Computed values

With r2SCAN+rVV10, we obtain for tetragonal Zr2Ni(110)/orthorhombic Al4CO4(110) (remark: this method failed a lab check: work of separation) a W_sep of 2.46 J m-2.
Calculations on the (10-10) hexagonal tantalum(III) nitride surface (P-62m) with r²SCAN yield a surface energy γ of 3.28 J m-2.
Calculations on orthorhombic BaSnS3 (Pnma) with r2SCAN+rVV10 and r2SCAN yield an electron Fröhlich coupling constant of 1.57, a polaron binding energy for electrons of 51 meV, a polaron effective mass m*p (electron) of 1.0 m0 and a mean LO phonon frequency ωLO of 32 meV.
Calculations on Sr2CrReO6 (Fm-3m) with r²SCAN yield an average Cr spin magnetic moment within the atomic sphere of 2.20 μ_B.